First-principles data

## YAgZnGa2 [I-4m2]
DFT-r2SCAN results
interband ε2 (0.5 eV): 19
interband ε2 (0.75 eV): 25
interband ε2 (1 eV): 30
interband ε2 (1.25 eV): 19
interband ε2 (1.5 eV): 15
interband ε2 (2 eV): 14

## Cd2K2Te2S [C2/m, monoclinic]
r2SCAN+rVV10 shifted to the HSE06 gap results
calculated onset above band gap: 0.06 eV
onset of direct absorption at 10 per μm: 2.92 eV
direct absorption at 589 nm: 0.00 per μm
efficiency of an ideal solar cell 0.5 μm thick by direct absorption: 12.2 %